First-principles data

[r2SCAN+rVV10] tetragonal Sn(100)/cubic TbNiSb(110) interface: shortest interatomic distance across the interface = 2.59 Å, dipole-induced potential shift at the interface = 0.37 eV
[r2SCAN meta-GGA] hexagonal ZnBaGe in P63/mmc (remark: metallic, and in good metals electrons carry most of the heat): carrier thermal conductivity at 300 K according to the Wiedemann–Franz law = 11 W/mK, B/G = 1.37, longitudinal wave velocity = 4.04 km/s, speed of sound (transverse waves) = 2.45 km/s, average speed of sound = 2.71 km/s, characteristic Debye temperature Θ = 267 K, lower limit of lattice thermal conductivity = 0.54 W/mK
[r2SCAN meta-GGA] rhombohedral Cu2Fe7Sc3 in R-3m: shear modulus = 53.3 GPa, Young modulus = 139 GPa, Poisson's ratio σ = 0.30, calculated density = 6.33 g/cm3, inverse volume compressibility = 117 GPa, universal elastic anisotropy index = 0.21
[r2SCAN+rVV10] Im-3m Li(110) on P63/mcm Sc5Si3(10-10): work of separation per unit area = 1.76 J/m², shortest interatomic distance across the interface = 2.58 Å, work function difference (Li minus Sc5Si3) = -1.32 eV
[SCAN+rVV10] rhombohedral Pb3SeO6 in R-3, fixed Ba3SeO6 cell: directionally averaged hole effective mass (harmonic mean) = 0.926 m_e
[r2SCAN+U] Mn2CrNpO8 in Cmm2: spacing between the uppermost valence band and the next one of like spin = 0.29 eV
[r2SCAN+rVV10 with HSE06 band edges] monolayer InSe stacked on monolayer HfNBr: conduction band lineup (InSe measured from HfNBr) = -0.030 eV
[r2SCAN+rVV10] trigonal InSiSe3 in P-31m: magnetic moment per atom = 0.00 Bohr magnetons per atom
[DFT (PBEsol)] rhombohedral V2SbS in R3m: bulk modulus B0 = 135 GPa
[MEAM (force field)] CoCu3 in C2/m: modulus of rigidity (Hill average) = 57.30 GPa, E_Hill = 153.8 GPa, Poisson's ratio (Hill) = 0.342, longitudinal acoustic velocity (polycrystalline average) = 5.204 km/s, transverse wave speed cT in a polycrystalline solid = 2.550 km/s, Debye temperature (elastic) = 375.0 K
[r2SCAN meta-GGA] FeB-type TiSi in Pnma: ratio of the two largest principal plasma energies (smaller/larger) = 0.98, α_sol (flat surface) = 45 %, daylight transmittance at a film thickness of 10 nm = 27 %, quasi-static Q_LSPR (−ε1/ε2) at 633 nm = 0.00, reflectivity R(λ = 633 nm) = 52 %, polarization-dependent reflectance difference (633 nm) = 1 points
[DD-r2SCANH with spin-orbit coupling] trigonal InSiS3 in P-31m: calculated band-gap energy = 2.51 eV
[DFT (PBEsol)] hexagonal AlInZn4O7 in P63/mmc: effective mass of electrons = 0.22 m_e
[r2SCAN meta-GGA] rhombohedral Hf3Cu3S8 in R-3m: inverse volume compressibility = 87.5 GPa
[r2SCAN meta-GGA] tetragonal RuNiV2 in P4/mmm: zz component of the V electric-field-gradient tensor in its principal axis system = 0.78 ×10²¹ V/m², V quadrupolar asymmetry parameter ηQ = 0.55, absolute value of eQV_zz/h at the vanadium nucleus = 0.980 MHz, highest ν_NQR(V) = 0.203 MHz, zz component of the Ni electric-field-gradient tensor in its principal axis system = -0.29 ×10²¹ V/m², Ni quadrupolar asymmetry parameter ηQ = 0.00
[r2SCAN meta-GGA] monoclinic C3H4KN7O in P21: non-SOC r2SCAN band gap = 4.35 eV
[PET-OMat-S (machine-learned potential)] tetragonal Zr2HfSc in P4/mmm: min. optical phonon freq. at Γ (imag. as negative) = 89.08 cm^-1
[r2SCAN+rVV10 with HSE06 band edges] cubic CaO(100)/monoclinic ScTaO4(11-1) interface: valence band lineup (CaO measured from ScTaO4) = 0.856 eV, conduction band lineup (CaO measured from ScTaO4) = 0.375 eV
[r2SCAN+U] orthorhombic ReURbO6 in Imm2: E_hull = 117 meV atom⁻¹, calculated density = 6.57 g/cm3
[r2SCAN+rVV10] orthorhombic AuCdCsS2 in Cmme, (241) facet, S termination above Cs: direction-averaged surface stress (tensile positive) = 0.4 N/m
[r2SCAN+rVV10] NbAsO4 in P-1: energy cost of exfoliation per unit area (ΔE_exf) = 15.0 meV Å⁻², exfoliation energy = 32 meV atom⁻¹, monolayer ionization energy = 6.72 eV, monolayer EA = 3.42 eV
[r2SCAN+rVV10 and r2SCAN] tetragonal SnBa2CsS4Cl in I4/mcm: frequency of the most intense IR-active phonon = 361 cm^-1, highest infrared intensity among the vibrational modes = 603 km/mol, summed IR intensity ΣI_IR = 2489 km/mol, largest ωLO among the polar modes = 407 cm^-1
[r2SCAN+rVV10] orthorhombic BiAu2Cs4Sb in Amm2: ω_max = 173 cm^-1, highest zone-centre LO frequency = 173 cm^-1, first moment of the normalized phonon density of states = 63 cm^-1, Debye temperature from the mean phonon frequency = 120 K, maximum phonon gap = 35 cm^-1, phonon zero-point energy EZP = 11.7 meV atom⁻¹
[r2SCAN meta-GGA] orthorhombic rubidium molybdate in Pnma: energy separation ΔE to the next valence band = 0.00 eV
[r2SCAN meta-GGA] Y2Pd2Si3 in Cmcm: real permittivity ε′ at 633 nm = 4.6, Im(ε) at 633 nm = 19
[r2SCAN+rVV10 with HSE06 band edges] ZnTe in P63mc, Al on Zn's site, site 2b at 1/3 2/3 0.75: ZPL (h⁺ capture at q = -1) = 1.86 eV, structural relaxation energy after a defect of charge -1 captures a hole = 0.60 eV, luminescence band maximum for radiative capture of a hole by the defect with charge -1 = 1.25 eV, full width at half maximum of the emission band at 300 K for hole capture at charge -1 = 0.42 eV
[r2SCAN with HSE06 band edges] AlGaN2(000-1) contacted by TaIr (remark: this method failed its lab check): Schottky barrier to the conduction band = 1.62 eV, Schottky barrier to the valence band = 2.56 eV
[r2SCAN meta-GGA] tetragonal WCe2C2 in P42/mnm: bulk modulus B0 = 123 GPa
[r2SCAN+U] TiV3O9 in Cc (remark: the magnetic order is undecided): highest magnetic moment on any atom = 0.57 μB, saturation magnetization = 0.06 T, E(lowest non-FM order) − E(FM) = 1 meV per magnetic atom
[r2SCAN meta-GGA] orthorhombic HfSc3As4 in Cmmm: Fermi-level density of states g(EF) in the presence of SOC = 0.22 per eV per atom
[r2SCAN meta-GGA] orthorhombic PtSiS in Pca21, at a temperature of 300 K: lattice contribution to the thermal conductivity = 35 W/mK, lattice thermal conductivity κ_pure of isotopically pure material = 36 W/mK, lattice thermal conductivity including grain-boundary scattering (100 nm grains) = 13 W/mK, lattice heat diffusivity = 16 mm²/s, volumetric heat capacity at constant volume = 2.16 MJ/(m³ K), heat-capacity-weighted anharmonic linewidth-to-frequency ratio in percent = 0.22
[r2SCAN meta-GGA] hexagonal NiCoLa in P-6m2: absolute value of eQV_zz/h at the cobalt nucleus = 10.5 MHz, highest ν_NQR(Co) = 2.13 MHz, zz component of the Ni electric-field-gradient tensor in its principal axis system = -2.58 ×10²¹ V/m², Ni quadrupolar asymmetry parameter ηQ = 0.13, absolute value of eQV_zz/h at the nickel nucleus = 10.1 MHz, highest ν_NQR(Ni) = 5.07 MHz